zinc-blende BeS (F-43m), holes / PBEsol on HSE06 bands + SOC (remark: The power factor isn't converged with the carriers' mesh of wavevectors) / highest phonon energy ħω_max 83 meV
rock-salt hafnium(III) nitride / PBEsol + SOC / highest phonon energy ħω_max 67 meV
tetragonal MgPd5Zn2 (No. 139) / r2SCAN meta-GGA / highest phonon energy ħω_max 32 meV
cubic tantalum(IV) carbide / r2SCAN meta-GGA / highest phonon energy ħω_max 84 meV
cubic La6Pd13Zn4 (No. 229) / r2SCAN meta-GGA / highest phonon energy ħω_max 24 meV
rock-salt YBi (Fm-3m) / r2SCAN meta-GGA / highest phonon energy ħω_max 21 meV
rutile iridium(IV) oxide / r2SCAN meta-GGA / highest phonon energy ħω_max 96 meV
PtAg7 (Fm-3m) / r2SCAN meta-GGA / highest phonon energy ħω_max 22 meV
tungsten aluminium boride MAB phase / r2SCAN meta-GGA / highest phonon energy ħω_max 96 meV
orthorhombic ScPdSi (No. 62) / r2SCAN meta-GGA / highest phonon energy ħω_max 46 meV
tetragonal YbAg2Si2 (No. 139) / PBEsol + SOC / highest phonon energy ħω_max 60 meV
hexagonal La7Pd3 (No. 186) / r2SCAN meta-GGA / highest phonon energy ħω_max 16 meV